DFT results

NbHfCN [P3m1, no. 156]
functional: DFT (PBEsol)
lowest q = 0 optical phonon frequency ν_opt (minus sign if imaginary): 164.8 cm⁻¹
ab-plane electron-phonon resistivity at room temperature: 33.03 μΩ cm
c-axis electron-phonon resistivity at room temperature: 15.54 μΩ cm
λe-ph: 0.291
average distance an electron travels between collisions at room temperature: 12.85 nm